Simulation summary

compound; space group; functional; result
Nb₂Hf₃Ge₃; P6₃/mcm, #193; r2SCAN; "ε2 at 0.5 eV excluding the intraband (Drude) term 50; ε2 at 0.75 eV excluding the intraband (Drude) term 34; ε2 at 1 eV excluding the intraband (Drude) term 23; ε2 at 1.25 eV excluding the intraband (Drude) term 24; ε2 at 1.5 eV excluding the intraband (Drude) term 25; ε2 at 2 eV excluding the intraband (Drude) term 24"
ordered Mg₀.₇₅Hg₀.₂₅; P6₃/mmc, #194; r2SCAN; "ε2 at 0.5 eV excluding the intraband (Drude) term 25; ε2 at 0.75 eV excluding the intraband (Drude) term 10; ε2 at 1 eV excluding the intraband (Drude) term 18; ε2 at 1.25 eV excluding the intraband (Drude) term 37; ε2 at 1.5 eV excluding the intraband (Drude) term 76; ε2 at 2 eV excluding the intraband (Drude) term 41"
Cu3Te2Se; Imm2; r2SCAN; "ε2 at 3 eV excluding the intraband (Drude) term 1.7; ε2 at 5 eV excluding the intraband (Drude) term 8.2"
Al₃AgMg₂; R3̄m, #166; r2SCAN; "ε2 at 3 eV excluding the intraband (Drude) term 11; ε2 at 5 eV excluding the intraband (Drude) term 2.2"
Ti₂PtSe₆; C2/m, #12; r2SCAN+rVV10; "ε2 at 3 eV excluding the intraband (Drude) term 11; ε2 at 5 eV excluding the intraband (Drude) term 6.1"
Ho4FeGa12; Im-3m; r2SCAN; "ε2 at 3 eV excluding the intraband (Drude) term 17; ε2 at 5 eV excluding the intraband (Drude) term 7.6"
Rh₅CaSb₂; Immm, #71; r2SCAN; "ε2 at 0.5 eV excluding the intraband (Drude) term 78; ε2 at 0.75 eV excluding the intraband (Drude) term 42; ε2 at 1 eV excluding the intraband (Drude) term 29; ε2 at 1.25 eV excluding the intraband (Drude) term 33; ε2 at 1.5 eV excluding the intraband (Drude) term 30; ε2 at 2 eV excluding the intraband (Drude) term 23"
Zr4Ag3; I4/mmm; r2SCAN; "ε2 at 0.5 eV excluding the intraband (Drude) term 64; ε2 at 0.75 eV excluding the intraband (Drude) term 30; ε2 at 1 eV excluding the intraband (Drude) term 26; ε2 at 1.25 eV excluding the intraband (Drude) term 27; ε2 at 1.5 eV excluding the intraband (Drude) term 32; ε2 at 2 eV excluding the intraband (Drude) term 24"